Simulation summary

Ge4 Ni4 Sc3 (Immm, orthorhombic); DFT-r2SCAN; electron–phonon coupling constant times mean square phonon energy (r2SCAN, including any spin–orbit correction): 131 meV²; logarithmic average phonon frequency ω_log in r2SCAN, including any spin-orbit correction: 18.7 meV
K1 Na2 (P63/mmc, hexagonal); DFT-r2SCAN; electron–phonon coupling constant times mean square phonon energy (r2SCAN, including any spin–orbit correction): 20 meV²; logarithmic average phonon frequency ω_log in r2SCAN, including any spin-orbit correction: 9.0 meV